Calculated properties

## Cu3SeTe3V (space group R3m)
r²SCAN results
copper 3d occupation number per atom: 9.7
occupied Cu 3d band center relative to the valence band maximum: -2.83 eV
vanadium 3d occupation number per atom: 4.0
occupied V 3d band center relative to the valence band maximum: -2.25 eV
tellurium 5s occupation number per atom: 1.8
occupied Te 5s band center relative to the valence band maximum: -11.62 eV

## RhGa3 (space group P42/mnm)
r²SCAN results
remark: has imaginary modes; without LO-TO splitting
highest Γ-point phonon frequency: 301 cm^-1

## Ga2ZnZr6 (space group P-62m)
r²SCAN results
electric field gradient Vzz at Zn: 2.55 ×10²¹ V/m²
ηQ(Zn): 0.05
absolute value of eQV_zz/h at the zinc nucleus: 7.52 MHz
highest nuclear quadrupole resonance frequency of zinc: 2.25 MHz
electric field gradient Vzz at Ga: 6.86 ×10²¹ V/m²
ηQ(Ga): 0.01

## NaCrF6 (space group Fm-3m), (001) surface, 4.1 Å film
r²SCAN+rVV10 results
CBM depth below vacuum: 7.36 eV

## monoclinic SiP2O7 (space group P21/c)
r²SCAN results
shear modulus G: 78.0 GPa
Young's modulus of elasticity: 179 GPa
ν: 0.15
density: 3.03 g/cm3
bulk modulus −V(∂P/∂V): 84.2 GPa
Ranganathan–Ostoja-Starzewski anisotropy index: 0.26
measured: SiP2O7 (AIII, monoclinic, P21/c): density = 3.046 g/cm³ (single crystal, X-ray density, X-ray diffraction)

## BaBiO2Cl (space group Cmcm)
r²SCAN results
Bi–O nearest-neighbor distance: 2.19 Å
Ba–O nearest-neighbor distance: 2.66 Å
Ba–Cl nearest-neighbor distance: 3.31 Å

## CsH4N2O2P (space group P43212)
r²SCAN results
effective mass of electrons in the (001) plane: 0.46 m_e
electron effective mass me* along the c direction: 0.45 m_e

## Bi2In2PSr2 (space group C2/m)
r²SCAN+rVV10 results
resistivity–mean free path product along the worst axis: 301 ×10⁻¹⁶ Ω m²

## AsP4Y (space group P21/m)
r²SCAN results
largest eigenvalue of κ_lat (r2SCAN, phonon BTE, T = 300 K): 9.21 W/m-K

## Bi2La4N2P (space group C2/m)
r²SCAN+rVV10 results
shear modulus G: 19.6 GPa
Young's modulus of elasticity: 50.2 GPa
ν: 0.28
density: 6.40 g/cm3
bulk modulus −V(∂P/∂V): 34.9 GPa
Ranganathan–Ostoja-Starzewski anisotropy index: 2.2

## HZO (space group P-1), oxygen self-interstitial
r²SCAN with HSE06 band edges results
zero-phonon line for electron capture in charge state 0: 2.74 eV
classical barrier for electron capture by multiphonon emission at a center of charge 0: 0.00 eV

## CeGeSc (space group I4/mmm)
r²SCAN results
cerium 5d occupation number per atom: 2.2
band center ε_5d − EF of occupied Ce states: -1.66 eV
cerium 4f occupation number per atom: 1.1
band center ε_4f − EF of occupied Ce states: -0.35 eV
scandium 3d occupation number per atom: 1.7
band center ε_3d − EF of occupied Sc states: -1.56 eV

## Si4Sr5 (space group C2/m)
r²SCAN results
interband ε2 at 3 eV: 13
interband ε2 at 5 eV: 5.5

## Ga2LaMgZn (space group I-4m2)
r²SCAN results
electric field gradient Vzz at Ga: -2.67 ×10²¹ V/m²
ηQ(Ga): 0.15
absolute value of eQV_zz/h at the gallium nucleus: 11.0 MHz
highest nuclear quadrupole resonance frequency of gallium: 5.54 MHz

## neodymium dititanate (space group P21), on the r2SCAN+rVV10 structure
r²SCAN results
remark: of the electrons alone, at long wavelengths
index of refraction (n): 2.26
Δn: 0.0992

## monoclinic sodium antimony disulfide
RPBE results
ΔHf: -0.66 eV atom⁻¹